Compound & Case & Functional & Remark & ΔΦ_Bn (doped − undoped) [eV] \\
\hline
Bi in place of Si at the interface of C49-TiSi2(021) on Si(110) & 1.19×10¹⁴ per cm² & DFT-r2SCAN & an idealized interface; this method failed its lab check & -0.12 \\
(001)-oriented TiSi contact on (111)-oriented silicon, with phosphorus substituted for silicon at the interface & 1.95 x 10^14 cm^-2 & DFT-r2SCAN & an idealized interface; this method failed its lab check & -0.09 \\
Ga substituting for Si at the CoSi2(110)/Si(110) interface & 1.59 x 10^14 cm^-2 & DFT-HSE06 & an idealized interface; the same calculation in r2SCAN failed its lab check & 0.17 \\
Sb in place of Si at the interface of PdSi(001) on Si(111) & 1.3×10¹⁴ per cm² & DFT-HSE06 & an idealized interface; the same calculation in r2SCAN failed its lab check & -0.08 \\
(001)-oriented ZrSi contact on (111)-oriented silicon, with antimony substituted for silicon at the interface & 1.95 x 10^14 cm^-2 & DFT-r2SCAN & the Fermi level reaches a band edge; an idealized interface; this method failed its lab check & -0.16 \\
Ga-for-Ge/Si substitution at the CoSi2(001)/Si0.5Ge0.5(001) heterointerface & 1.62 x 10^14 cm^-2 & DFT-r2SCAN & another sort of site lies lower; an idealized interface; this method failed its lab check & 0.11 \\
(101)-oriented NiGe contact on (111)-oriented germanium, with selenium substituted for germanium at the interface & 0.9 x 10^14 cm^-2 & DFT-r2SCAN & an idealized interface; this method failed its lab check & -0.05 \\
(001)-oriented ZrSi contact on (111)-oriented silicon, with indium substituted for silicon at the interface & 1.95 x 10^14 cm^-2 & DFT-HSE06 & an idealized interface; the same calculation in r2SCAN failed its lab check & 0.39 \\